P4/mmm NbRu(101) on Fd-3m LaMg2(110) by r2SCAN+rVV10 -> work of separation 2.72 J/m², shortest distance across 2.67 Å, contact potential 0.74 eV
Ir(001)/Zr-terminated CaZrO3(010) interface by r2SCAN+rVV10 (remark: this method failed a lab check: a work of adhesion's change between two substrates) -> work of separation 1.84 J/m², work of adhesion (at most twice the metal's surface energy) 1.84 J/m², contact angle 119 degrees
Ru(0001)/SnO2(110) interface by r2SCAN+rVV10 (remark: this method failed a lab check: a work of adhesion's change between two substrates) -> work of separation 2.15 J/m², work of adhesion (at most twice the metal's surface energy) 2.15 J/m², contact angle 110 degrees
PrSF(001) covered by CdBr2(0001) [4H polytype] by r2SCAN+rVV10 -> work of separation 0.213 J/m², shortest distance across 3.62 Å, interface dipole -0.0881 eV
Cu(111)/SnO(001) interface by r2SCAN+rVV10 (remark: this method failed a lab check: a work of adhesion's change between two substrates) -> work of separation 1.35 J/m², work of adhesion (at most twice the metal's surface energy) 1.35 J/m², contact angle 106 degrees
Ge(100) covered by K2MgH4(001), coincidence cell 2 by r2SCAN+rVV10 -> work of separation 0.234 J/m², shortest distance across 3.36 Å, interface dipole -1.19 eV
BaF2(110) covered by Ca2Ge(011) by r2SCAN+rVV10 -> work of separation 1.05 J/m², shortest distance across 2.25 Å, interface dipole 1.83 eV
InGaO3(10-10) covered by Nb3B2(100) by r2SCAN+rVV10 (remark: this method failed a lab check: work of separation) -> work of separation 2.76 J/m²